First-principles data

F-43m InP(100) on F-43m ZnSe(100), fit 2; r2SCAN+rVV10 with dielectric-dependent hybrid r2SCAN band edges (remark: this method missed its lab check); CBM of InP relative to ZnSe -0.94 eV
cubic GaSb(100)/cubic InP(100), fit 2; r2SCAN+rVV10 (remark: this method missed its lab check); CBM of GaSb relative to InP 0.23 eV